DFT results

With r2SCAN, we obtain for Ir4Cu in I4/m a magnetic moment per formula unit of 0.00 μB. Calculations on NdSbTe in P4/nmm with r2SCAN (remark: other calculations of this phase find no net moment) yield a magnetic moment per formula unit of 3.02 μB. With LDA, we obtain for Ti2Cu3 in I4/mmm a magnetic moment per formula unit of 0.00 μB. With r2SCAN, we obtain for MnTeSe in F-43m a magnetic moment per formula unit of 0.00 μB. With r2SCAN+U, we obtain for ZnFe5O8 in F-43m a magnetic moment per formula unit of 16.00 μB. With r2SCAN+rVV10, we obtain for SrY2Se4 in Pnma a magnetic moment per formula unit of 0.00 μB. Calculations on Sr16Zr7PoO32 in P-1 with r2SCAN0 yield a magnetic moment per formula unit of 0.00 μB. Calculations on Cr3FeAl4 in P4/mmm with r2SCAN (remark: not the ground state) yield a magnetic moment per formula unit of 10.48 μB. Calculations on CsRbMnF6 in F-43m with PBEsol+U yield a magnetic moment per formula unit of 3.00 μB. With r2SCAN, we obtain for MoIrSi in Pnma a magnetic moment per formula unit of 0.00 μB. Calculations on Hf4CuN2 in Cmcm with r2SCAN yield a magnetic moment per formula unit of 0.00 μB. Calculations on La8Mg4Ga2Ge2O23 in P1 with r2SCAN+U yield a magnetic moment per formula unit of 0.00 μB. Calculations on Ca7Mn4Ga13 in Pm with PBE (remark: another spin order may be lower) yield a magnetic moment per formula unit of 6.89 μB. Calculations on SrMnGa2O6 in Pnma with r2SCAN+U (remark: the magnetic order is undecided) yield a magnetic moment per formula unit of 3.0 μB. Calculations on AlTaO4 in Pbcn with r2SCAN yield a magnetic moment per formula unit of 0.00 μB. With r2SCAN, we obtain for Nb2Mn in I4/mmm a magnetic moment per formula unit of 0.00 μB. Calculations on BiSc2F3 in I4mm with r2SCAN+rVV10 yield a magnetic moment per formula unit of 0.00 μB. Calculations on PbMnO3 in P2/c with r2SCAN+U+rVV10 yield a magnetic moment per formula unit of 3.0 μB. With r2SCAN+U, we obtain for Cu4Al7SbO16 in P2/m (remark: the magnetic order is undecided) a magnetic moment per formula unit of 2.00 μB. Calculations on RbKNb2Te4 in P-3m1 with r2SCAN+rVV10 yield a magnetic moment per formula unit of 0.00 μB. Calculations on CaFeH3 in Pm-3m with r2SCAN yield a magnetic moment per formula unit of 0.99 μB. With r2SCAN, we obtain for cubic MgMn2O4 (remark: another spin order may be lower) a magnetic moment per formula unit of 8.00 μB. With PBE, we obtain for Ce2RuZn4 in P4/nmm a magnetic moment per formula unit of 0.00 μB. Calculations on Ba4Zn in I4/mmm with r2SCAN yield a magnetic moment per formula unit of 0.00 μB. Calculations on Mg2Co3Ga in R-3m with MN15-L yield a magnetic moment per formula unit of 4.56 μB. With HSE06, we obtain for Cu2CdGeTeS3 in C2 a magnetic moment per formula unit of 0.00 μB. Calculations on CrFe4Rh in F-43m with r2SCAN yield a magnetic moment per formula unit of 15.29 μB. With r2SCAN+rVV10, we obtain for Si16O31 in C2 a magnetic moment per formula unit of 0.00 μB. With HSE06, we obtain for Ag7Zn(P2O7)4 in C2 (remark: the magnetic order is undecided) a magnetic moment per formula unit of 1.00 μB. Calculations on NaFe2PtO4 in P-3m1 with r2SCAN+U yield a magnetic moment per formula unit of 0.00 μB. Calculations on Fe3O3(OH)3·H2O in P212121 with r2SCAN+U+rVV10 yield a magnetic moment per formula unit of 0.00 μB. With r2SCAN, we obtain for orthorhombic perovskite CaTaO2N a magnetic moment per formula unit of 0.00 μB.